Computed values

- Ni₉Ca₂O₁₃ [C2/m]: r2SCAN+U density ρ 5.79 g/cm³
- Bi₂CaSrLi₂ [P-3m1]: r2SCAN+rVV10 shifted to the HSE06 gap calculated absorption threshold measured from the band-gap energy 0.50 eV, absorption threshold for vertical transitions at α = 10 μm⁻¹ 1.95 eV, direct-transition absorption coefficient α(589 nm) 15 per μm, maximum theoretical PV efficiency for a 0.5-micrometer-thick absorber (direct absorption only) 16.3 %
- Bi₃O₅ [P-1]: r2SCAN with spin–orbit coupling (remark: The undoped crystal's own electrons and holes change the coefficient by 10 μV/K or more up to 10¹⁸ per cm³ at 900 K, and the second set's often at heavier doping and lower temperature too. Those values hang on the gap, and on giving electrons and holes the same relaxation time. r2SCAN usually makes a gap too narrow. HSE06 gives these bands a gap of 2.10 eV) Seebeck coefficient S (undoped, DOS scattering, 900 K) -508 μV/K
- CrCdCsCl₆ [P312]: r2SCAN+U+rVV10 chromium electric field gradient (Vzz) 0.00 ×10²¹ V/m², chlorine electric field gradient (Vzz) 10.1 ×10²¹ V/m², EFG asymmetry (Cl) 1, magnitude of the Cl quadrupole coupling constant 20.0 MHz, highest ν_NQR(Cl) 11.5 MHz
- SrMgZn [P21/c]: r2SCAN lightness in the CIE L*a*b* color space 87, CIELAB red-green coordinate a* 0.00, CIELAB yellow-blue coordinate b* 5, CIELAB chroma C* 5
- MgHgZn2S4 [I-42m], Cu substituting for Hg, 1 in 4: r2SCAN substitutional energy 0.56 eV
- ZrBr2Cl2 [P2/c]: r2SCAN+rVV10 magnetic moment 0.00 μB/atom
- Al₂Y₁₃ [P-1]: r2SCAN maximum local spin magnetic moment μ_spin within a sphere 0.20 μB
- ZrSnS2 [P63/mmc]: r2SCAN reflectance at a wavelength of 450 nm 36 %, reflectance at a wavelength of 550 nm 34 %, reflectance at a wavelength of 633 nm 43 %, reflectance at a wavelength of 650 nm 45 %
- Mg₉Si₅ [R-3c]: r2SCAN interband threshold energy Eib 0.38 eV, αs (opaque sample) 41 %, fraction of daylight transmitted by a 10-nm-thick film 9 %, hyperbolic bandwidth 0.00 eV, absorptive part ε2 of the interband dielectric function averaged from 800 to 2500 nm 8.9
- GaZnV [P6₃/mmc]: r2SCAN+D3(BJ) DOS within ~0.2 eV of EF 0.561 states/eV per atom, spin polarisation of the electronic states near the Fermi level 11.13 %, largest on-site spin moment 1.534 μB
- Sc2Te3 [C2/m], holes: r2SCAN with spin–orbit coupling (remark: The undoped crystal's own electrons and holes change the coefficient by 10 μV/K or more up to 10¹⁹ per cm³ at 300 K, up to 10²⁰ at 600 K and up to 10²⁰ at 900 K, and the second set's often at heavier doping and lower temperature too. Those values, of which some even have their sign reversed, hang on the overlap, and on giving electrons and holes the same relaxation time. r2SCAN can close a real gap. HSE06 gives these bands a gap of 0.22 eV) thermopower S with 1e+18 carriers/cm³ at 900 K -13 μV/K, thermopower S with 1e+19 carriers/cm³ at 900 K -4 μV/K, thermopower S with 1e+20 carriers/cm³ at 900 K 63 μV/K
- Al₃Au₂PdHf₃ [P-62m]: r2SCAN Drude plasma energy ħΩ_p 2.96 eV, root-mean-square Fermi velocity 4.66 ×10⁵ m/s, ρλ 27.4 ×10⁻¹⁶ Ω m², minimum plasma frequency 2.54 eV, largest principal value of ωp 3.65 eV, resistivity–mean free path product along the best axis 19.3 ×10⁻¹⁶ Ω m²
- Ga₃InSb₄ [P-43m], neutral gallium-site vacancy (VGa), at the Ga-rich extreme: r2SCAN+rVV10 unrelaxed formation energy E_f 2.66 eV
- GaCo₄Y [F-43m], -1% [001] uniaxial strain: HSE06 mean atomic volume 15.1 Å^3/atom
- Zn₂MoO₇Te [P2₁]: r2SCAN+rVV10 cohesive energy (Ec) 4.61 eV atom⁻¹
- Pt₂RbKF₁₂ [R-3m]: r2SCAN DOS within ~0.4 eV of EF 0.923 states/eV per atom, alloy formation enthalpy from the R-3m parent compounds RbPtF₆ and KPtF₆ 0.701 meV per atom
- AgCuBa₂P₂ [P-6m2]: HSE06 calculated minimum direct band gap 1.03 eV, calculated E_gap with SO coupling 0.34 eV, calculated smallest direct gap including spin–orbit coupling (SOC) 1.03 eV
- NiO [Fm-3m], start: HSE06: G₀W₀@HSE06 Eg (G0W0/HSE06) 5.00 eV, minimum spin-conserving direct band gap (HSE06+G0W0) 5.37 eV, energy separation between spin-up and spin-down conduction band minima from one-shot GW on HSE06 0.00 eV, splitting between majority- and minority-spin valence band edges in HSE06-based G0W0 0.00 eV; vs experiment: band gap 4.0 eV (NaCl type, approximate experimental value)
- In₂KClBr₂ [I4/mmm]: HSE06 calculated widest band gap in the vicinity of the Fermi level 2.254 eV, calculated energy gap between occupied and unoccupied states 2.254 eV
- K2MgNpO6 [Fm-3m]: r2SCAN highest ν_NQR(O) 0.724 MHz
- Rb2TbYO4 [P-3m1]: r2SCAN mean atomic volume 17.2 Å^3/atom
- Ni₈MnCa₃ [R3m]: r2SCAN mean atomic volume 14.3 Å^3/atom
- UMn2Si2 [I4/mmm], (001) surface, ending in half a plane of U over Si: r2SCAN magnetic moment within the atomic spheres of the uppermost U atoms 2.51 μB
- ZnPt₅P [P4/mmm]: r2SCAN phonon contribution to the Helmholtz free energy (T = 50 K) 26 meV per atom, phonon contribution to the Helmholtz free energy (T = 100 K) 20 meV per atom, phonon contribution to the Helmholtz free energy (T = 200 K) -3 meV per atom, phonon contribution to the Helmholtz free energy (T = 298 K) -38 meV per atom, phonon contribution to the Helmholtz free energy (T = 600 K) -187 meV per atom, phonon contribution to the Helmholtz free energy (T = 1000 K) -445 meV per atom
- BaNb₂O₆ (barium metaniobate) [Pbam], oxygen-site vacancy (VO), 4g site at (0.09, 0.35, 0): DD-RSH-CAM (remark: further charges may be stable) (1+/2+) charge transition level above the VBM 4.33 eV, (1+/2+) charge transition level below the CBM 0.80 eV
- Ag5SbS6 [C2/m]: r2SCAN volume-specific absorption cross-section σ_abs/V of a small sphere in H₂O (400–700 nm) 15 μm²/μm³, volume-specific absorption cross-section σ_abs/V of a small sphere in H₂O (700–1350 nm) 13 μm²/μm³
- AlAgAu₄Mg₂ [R-3m]: PBEsol lowest optical phonon frequency at Γ (imaginary shown as negative) 46.05 cm-1
- MgSiAsP [Cc]: r2SCAN magnesium electric field gradient (Vzz) 1.31 ×10²¹ V/m², EFG asymmetry (Mg) 0.07, magnitude of the Mg quadrupole coupling constant 6.29 MHz, highest ν_NQR(Mg) 1.89 MHz, silicon electric field gradient (Vzz) 0.47 ×10²¹ V/m², EFG asymmetry (Si) 0.49
- ZnPtTb₂ [Fm-3m]: r2SCAN shear modulus 36 GPa, E-modulus 96 GPa
- Zn₂TlCsCl₈ [R-3]: r2SCAN+rVV10 calculated minimum direct band gap 1.81 eV, calculated E_gap with SO coupling 1.74 eV
- ZnTi₂Zr [P4/mmm]: r2SCAN unscreened Drude plasma frequency ħω_p 2.39 eV, lowest plasmon energy ħω_pl 14.89 eV, plasmonic quality factor −ε1/ε2 at 633 nm 0.11, αs (opaque sample) 39 %, fraction of daylight transmitted by a 10-nm-thick film 21 %, hyperbolic bandwidth 0.00 eV